## CeReIn5 (space group P4/mmm)
GGA-PBEsol results
unit cell volume: 163.2 Å³
number of atoms in the cell: 7
volume per atom: 23.31 Å³

## Ca2ScSbO6 (space group P4/mmm)
PET-OMat-S (machine-learned potential) results
unit cell volume: 131.4 Å³
number of formula units Z: 1
volume per atom: 13.14 Å³

## L21 ScPd2In
r²SCAN+D3(BJ)-ATM results
unit cell volume: 275.7 Å³
number of formula units Z: 4

## S (elemental sulfur) (space group Pnnm)
HSE06+D3 results
unit cell volume (24 atoms): 597.6 Å³
volume per atom: 24.90 Å³

## Mn2Co3Pd3 (space group P-4m2)
GGA-PBE results
unit cell volume: 107.4 Å³
number of atoms in the cell: 8

## rock-salt NbC (space group Fm-3m)
PET-MAD (a learned potential that was trained on r²SCAN), at its own relaxed structure and not DFT's results
unit cell volume: 91.12 Å³
number of formula units Z: 4
volume per atom: 11.39 Å³

## CaRh2P2 (space group I4/mmm)
DFT-LDA results
unit cell volume (10 atoms): 149.5 Å³

## ZrTa (space group Cmmm)
GGA-PBE results
unit cell volume (4 atoms): 80.86 Å³